DFT results

With BLYP, we obtain for Sc2Ir3Zn (P-3m1) a unit cell volume of 98.66 Å³ and a number of atoms in the cell of 6. Calculations on β-calcium nitride with r²SCAN yield a unit cell volume (hexagonal axes, 30 atoms) of 542.7 Å³. With optPBE-vdW, we obtain for Sn2PtWS3Se5 (Pm) a unit cell volume (12 atoms) of 297.6 Å³. Calculations on WMoS2Se2 (P3m1) with PBE+D3(BJ) yield a unit cell volume of 110.9 Å³ and a number of formula units Z of 1. Calculations on TiNiC2 (P4/nmm) with r²SCAN yield a unit cell volume of 74.47 Å³ and a number of formula units Z of 2. Calculations on SnPbGeSi (I212121) with PET-OMAD-S (machine-learned potential) yield a unit cell volume (16 atoms) of 460.0 Å³. Calculations on Rb2CsNbSe4 (I-42m) with SevenNet-0 (machine-learned potential) (remark: doubtful: it relaxed to a cell whose proportions differ from the given one's by over 8%) yield a unit cell volume (16 atoms) of 780.9 Å³ and a volume per atom of 48.80 Å³. With GGA-PBEsol, we obtain for AgCu3O2 (R-3m) a unit cell volume (hexagonal axes) of 247.9 Å³, a number of formula units Z of 3 and a volume per atom of 13.77 Å³. Calculations on KNaGeF6 (P4/nmm) with r²SCAN yield a unit cell volume (18 atoms) of 274.0 Å³. With PET-MAD-S 1.6 (machine-learned potential), we obtain for Ti10B5CSi4 (Pm) a unit cell volume (20 atoms) of 264.5 Å³. With PET-OMAD-S (machine-learned potential), we obtain for InAl2P2As (Imm2) a unit cell volume of 272.6 Å³ and a number of formula units Z of 2. With GGA-PBE, we obtain for double perovskite Cs2CuInBr6 a unit cell volume of 1311 Å³ and a number of formula units Z of 4. With r²SCAN, we obtain for K2NaRuO5 (P31) a unit cell volume of 422.6 Å³, a number of atoms in the cell of 27 and a volume per atom of 15.65 Å³. With GGA-PBEsol, we obtain for RuW3CN3 (Amm2) a unit cell volume of 161.7 Å³, a number of formula units Z of 2 and a volume per atom of 10.11 Å³. Calculations on CeZr3C2N2 (P63mc) with r²SCAN yield a unit cell volume of 215.7 Å³ and a number of atoms in the cell of 16. Calculations on Pt5Sn (P-62m) with r²SCAN yield a unit cell volume (6 atoms) of 95.98 Å³. With GGA-PBEsol, we obtain for ZnGa2S4 (I-42m) a unit cell volume (Z = 2) of 283.7 Å³. With GGA-PBEsol, we obtain for CZGS (Ama2) a unit cell volume (Z = 4) of 582.8 Å³ and a volume per atom of 18.21 Å³. With GGA-PBEsol, we obtain for hexagonal tantalum disilicide a unit cell volume (Z = 3) of 129.3 Å³ and a volume per atom of 14.37 Å³. With r²SCAN, we obtain for Na15CuSi16O16N16 (P1) a unit cell volume (64 atoms) of 734.7 Å³ and a volume per atom of 11.48 Å³. With mBEEF, we obtain for RbSnSb (R3m) a unit cell volume (hexagonal axes) of 358.7 Å³ and a number of formula units Z of 3. With r²SCAN, we obtain for antiperovskite Mn3InN (Pm-3m) a unit cell volume of 68.65 Å³, a number of formula units Z of 1 and a volume per atom of 13.73 Å³. Calculations on MoMn3 (Cmcm) with MACE-MPA-0 (machine-learned potential) yield a unit cell volume of 198.6 Å³ and a number of atoms in the cell of 16. Calculations on HfTi2NbN4 (P-6m2) with r²SCAN yield a unit cell volume (Z = 1) of 82.74 Å³ and a volume per atom of 10.34 Å³.